First-principles data

GaFeHf [Amm2] was studied in r2SCAN meta-GGA (remark: metallic, and in good metals electrons carry most of the heat), where its Pugh's ratio B/G equals 1.67, its longitudinal elastic wave velocity (vl) equals 4.78 km/s, its transverse wave speed cT equals 2.76 km/s, its mean sound velocity vm equals 3.06 km/s, its Debye temperature θD equals 366 K and its lower limit of lattice thermal conductivity equals 0.93 W/mK.
Within r2SCAN+U, Mg3Mn4O7 [Immm] is found to have a Pugh's ratio B/G of 1.82, a longitudinal elastic wave velocity (vl) of 7.74 km/s, a transverse wave speed cT of 4.36 km/s, a mean sound velocity vm of 4.85 km/s, a Debye temperature θD of 664 K and a lower limit of lattice thermal conductivity of 1.9 W/mK.
Within r2SCAN meta-GGA, Ni3Au2Ga8 [Cmmm] is found to have a reflectance at 450 nm of 56 %, a reflectance at 550 nm of 60 %, a reflectance at 633 nm of 64 % and a reflectance at 650 nm of 64 %.
Within r2SCAN+rVV10, BaCa2As2 [P-3m1] is found to have an energy above hull (E_hull) of 0.0 meV/atom, a cohesive energy per atom of 3.97 eV atom⁻¹ and a crystal density of 3.75 g/cm^3.
Sn4Pt4Hf3Lu (110) [P-43m] was studied in r2SCAN meta-GGA, where its specific surface energy equals 1.74 J m-2.
Within DFT (PBEsol), VInO2 [R-3m] (shear strain of +4.5% between the [0001] and [1-100] directions) (remark: without LO-TO splitting) is found to have a highest Γ-point phonon frequency of 487 cm-1.
the interface between sodium and zinc sulfide (001) was studied in r2SCAN with HSE06 band edges (remark: this method failed a lab check: a barrier's change between two contacts on one III–V crystal; this method failed a lab check: a barrier's change between two nitrides or other such compounds on Si or Ge), where its Schottky barrier height for electrons equals 0.545 eV and its Schottky barrier height for holes equals 2.81 eV.
PdSr4O6 [R-3c] (300 K) was studied in r2SCAN meta-GGA, where its lattice contribution to the thermal conductivity equals 3.8 W/mK, its lattice thermal conductivity κ_pure of isotopically pure material equals 3.8 W/mK, its polycrystalline lattice thermal conductivity (100 nm grain size) equals 2.9 W/mK, its lattice contribution to the thermal diffusivity equals 1.6 mm²/s, its volumetric heat capacity at constant volume equals 2.36 MJ/(m³ K) and its heat-capacity-weighted anharmonic linewidth (% of frequency) equals 1.9.
scheelite-type yttrium orthoarsenate was studied in r2SCAN meta-GGA, where its first moment of the normalized yttrium partial phonon density of states equals 187 cm-1, its first moment of the normalized arsenic partial phonon density of states equals 333 cm-1 and its first moment of the normalized oxygen partial phonon density of states equals 478 cm-1.
Within r2SCAN meta-GGA, AgNiSr2N [P4/mmm] is found to have a modulus of the nickel nuclear quadrupole coupling e²Qq/h of 6.90 MHz, a highest zero-field quadrupole resonance frequency of the Ni nuclei of 3.45 MHz, an electric field gradient Vzz at Ag of -5.08 ×10²¹ V/m², an asymmetry parameter η of the Ag EFG tensor of 0.00, an electric field gradient Vzz at N of -1.43 ×10²¹ V/m² and an asymmetry parameter η of the N EFG tensor of 0.00.
Within r2SCAN+rVV10, MoInTe3 [Pm] is found to have a magnetization M of 0.00 μB per atom.
PbZnBa [P63/mmc] was studied in r2SCAN meta-GGA, where its B0 equals 34 GPa.